First-principles data

[self-consistent phonons (a learned potential corrected by r2SCAN+rVV10, on DFT's structure as the potential relaxed it when warm)] Cd5SeS4 [R3m], temperature: 20: vibrational free energy at 20 K from SCPH with an r2SCAN-corrected potential = 30.4 meV/atom, SCPH phonon entropy Sph(20 K) from an ML potential with an r²SCAN correction = 14 J/(mol K), lowest temperature of dynamical stability from SCPH with an r2SCAN-corrected MLIP = 0.0 K